Computed values

orthorhombic Si$_{2}$N$_{2}$O, interstitial Cl (Cl$_{i}$) diffusion, q = -1 by RPA+ on HSE06's orbitals (remark: this method missed its lab check) -> migration barrier (along [0 0 1]) 0.62 eV
rhombohedral Sb$_{2}$Te$_{3}$ (R$\bar{3}$m), vacancy-mediated Sb self-diffusion, ion charge: 3, path: the easiest by r²SCAN+rVV10 on a learned potential's paths -> migration barrier 1.25 eV
wurtzite AlN, V$_{Al}$-mediated Y$_{Al}$ diffusion, q = -3 by RPA+ on r²SCAN's orbitals (remark: this method missed its lab check) -> migration barrier (within the (0 0 1) plane) 2.85 eV
bulk 2H-MoS$_{2}$, V$_{S}$-mediated N$_{S}$ diffusion, q = +1 by DFT (r2SCAN) (remark: In r2SCAN, at the highest saddle, a mostly empty level lies below the host's valence edge, so the defect may not quite hold this charge there; this method missed its lab check) -> migration barrier (within the (0 0 1) plane) 3.34 eV
zinc-blende GaP, interstitial H (H$_{i}$) diffusion, q = +1 by RPA+ on r²SCAN's orbitals -> migration barrier (in all three dimensions) 0.80 eV
rhombohedral YOF, interstitial C (C$_{i}$) diffusion, q = -2 by RPA+ on r²SCAN's orbitals (remark: At the highest saddle the closed shell isn't the lowest electronic state; this method missed its lab check) -> migration barrier (within the (0 0 1) plane) 2.57 eV
zircon-type HfSiO$_{4}$, V$_{O}$-mediated F$_{O}$ diffusion, q = +1 by DFT (r2SCAN) (remark: this method missed its lab check) -> migration barrier (in all three dimensions) 4.23 eV
bixbyite In$_{2}$O$_{3}$, vacancy-mediated O self-diffusion, ion charge: -2, path: the easiest by HSE06 on a learned potential's paths -> migration barrier 0.81 eV
3C-SiC (F$\bar{4}$3m), interstitial Al (Al$_{i}$) diffusion, q = +3 by hybrid DFT (HSE06) -> migration barrier (in all three dimensions) 3.09 eV
HfO2 (Pca21), F migration by the vacancy mechanism, polar orthorhombic, on O's site, paired with a vacancy of O, charge +1 by DFT (r2SCAN) (remark: At the highest saddle the closed shell isn't the lowest electronic state; If the spin changes on the way, to 2 unpaired electrons, the barrier in r2SCAN could be as low as 2.42 eV; If the spin changes on the way, to 2 unpaired electrons, the barrier in HSE06 could be as low as 2.57 eV; In r2SCAN, in the smaller cell, this record's own spin lies at only 1.73 eV at the highest saddle of the path with 2 unpaired electrons) -> migration barrier (along [0 0 1]) 2.74 eV, top of the highest hop in which the guest moves 2.65 eV, upper bound on the migration barrier (within the (0 1 0) plane) 2.78 eV, upper bound on the migration barrier (in all three dimensions) 3.46 eV
α-quartz GeO$_{2}$, interstitial Cu (Cu$_{i}$) diffusion, q = +1 by RPA+ on HSE06's orbitals (remark: this method missed its lab check) -> migration barrier (along [0 0 1]) 0.17 eV
zinc-blende ZnSe (F$\bar{4}$3m), interstitial Al (Al$_{i}$) diffusion, q = +1 by DFT (r2SCAN) -> migration barrier (in all three dimensions) 1.01 eV